strontium metaborate (Aea2, orthorhombic) was studied in r²SCAN+rVV10, where its theoretical density equals 3.40 g/cm³, its energy relative to the most stable decomposition products equals 29 meV/atom and its cohesive energy equals 6.65 eV per atom.

Within r²SCAN, HfBeZn (P-6m2) is found to have a theoretical density of 9.47 g/cm³, an energy relative to the most stable decomposition products of 54 meV/atom, a cohesive energy of 4.10 eV per atom and a density of states at the Fermi level of 0.49 per eV per atom.

Within r²SCAN, Ba5GeO3 (C2/c, monoclinic) (spin polarisation off) is found to have a theoretical density of 5.11 g/cm³ and a cohesive energy of 4.48 eV per atom.

CdMnRhO4 (Imma, orthorhombic) was studied in r²SCAN, where its theoretical density equals 6.66 g/cm³, its energy relative to the most stable decomposition products equals 55 meV/atom and its cohesive energy equals 4.45 eV per atom.

Experiment gives RuAsS (P21/c) a density of 7.08 g/cm³ (arsenopyrite type, 298 K, X-ray density). Within r²SCAN, ruarsite (RuAsS) is found to have a theoretical density of 7.02 g/cm³, an energy relative to the most stable decomposition products of 11 meV/atom and a cohesive energy of 4.63 eV per atom.

Within r²SCAN, VPt2 (Cmcm) is found to have a theoretical density of 16.81 g/cm³, an energy relative to the most stable decomposition products of 15 meV/atom and a density of states at the Fermi level of 0.55 per eV per atom.

CrNbVO6 (P4_2nm, tetragonal) was studied in PBE+U, where its theoretical density equals 5.00 g/cm³.

LiSrSb (Pnma, orthorhombic) was studied in r²SCAN, where its theoretical density equals 4.35 g/cm³, its energy relative to the most stable decomposition products equals -79 meV/atom and its cohesive energy equals 3.11 eV per atom.